Calculated properties

At the PET-OMat-S (machine-learned potential) level, the (0001) surface of MgAg3Ga3 in R-3 (10.4 Å film) shows a surface formation energy of 0.80 J m⁻².
According to r2SCAN, orthorhombic Ca3AgO4 in Cmmm has a silver 4d occupation number per atom of 9.5, an occupied Ag 4d band centre relative to the VBM of -3.19 eV, an oxygen 2p occupation number per atom of 5.3 and an occupied O 2p band centre relative to the VBM of -2.08 eV.